Simulation summary

At the GGA-PBEsol level, Sn₄P₃ [R3̄m, no. 166] shows a V/N of 22.6 Å^3/atom.
At the r2SCAN+U level, NiRhTeO₆ [P4₂nm, no. 102] shows a V/N of 10.7 Å^3/atom.